DFT results

When Ir₃YB₂ in P6/mmm is calculated with DFT (r2SCAN), the calculated band-gap energy (incl. SOC) is 0.00 eV.
We ran DFT (r2SCAN) on Rh₂Cm₂O₇ in Fd3̄m and found that its calculated band-gap energy (incl. SOC) is 0.00 eV.
We ran DFT (r2SCAN) on Pd₁₄SbAs in Amm2 and found that its calculated band-gap energy (incl. SOC) is 0.00 eV.
We ran DFT (r2SCAN) on Al₂Pt₉Sc in P4/mmm and found that its calculated band-gap energy (incl. SOC) is 0.00 eV.
When Cu₄La₃Sb₄O₂ in I4/mmm is calculated with DFT (r2SCAN), the calculated band-gap energy (incl. SOC) is 0.00 eV.
We ran DFT (r2SCAN) on Au14ZnSn in P4/mmm and found that its calculated band-gap energy (incl. SOC) is 0.00 eV.
When a chemically disordered alloy of Ge₁.₅Si₁.₅N₄ in P6₃/m is calculated with hybrid DFT (HSE06), the calculated band-gap energy (incl. SOC) is 4.86 eV and the calculated min. direct gap is 4.92 eV.
When TaAlCe₂N₅ in Cmc2₁ is calculated with DFT (r2SCAN), the calculated band-gap energy (incl. SOC) is 0.00 eV.
We ran hybrid DFT (HSE06) on PtIrSr₂N in P4/mmm and found that its calculated band-gap energy (incl. SOC) is 0.00 eV.
We ran r2SCANh on Mg16Sb8N23F in P1 and found that its calculated band-gap energy (incl. SOC) is 2.37 eV, its crystallographic density Dx is 4.38 g/cm³ and its energy relative to competing phases is 30 meV/atom.
We ran hybrid DFT (HSE06) on a chemically disordered alloy of AlP₀.₃₆₉As₀.₆₃₁ in F4̄3m and found that its calculated band-gap energy (incl. SOC) is 2.04 eV, its calculated min. direct Eg (sampled k-points) is 3.30 eV and its calculated Eg bowing factor is 0.21 eV.
We ran hybrid DFT (HSE06) on Mo₂Ca₂Sr₃BaO₁₂ in R3m and found that its calculated band-gap energy (incl. SOC) is 3.42 eV.